RhCo3Ir5 (space group Imm2, no. 44) | MACE-MPA-0 (machine-learned potential) | transverse speed of sound in a polycrystal: 3.154 km/s | elastic Debye temperature: 439.1 K
MnWF6 (space group R-3, no. 148) | DFT (PBEsol) | transverse speed of sound in a polycrystal: 1.518 km/s | elastic Debye temperature: 196.3 K
In4Sn2SeS (space group I-4, no. 82) | PET-OMAD-S (machine-learned potential) | transverse speed of sound in a polycrystal: 1.599 km/s | elastic Debye temperature: 169.4 K
Cs3Tl2InO6 (space group C2/m, no. 12) | MACE-MPA-0+D3(BJ) (machine-learned potential) | transverse speed of sound in a polycrystal: 1.959 km/s | elastic Debye temperature: 249.2 K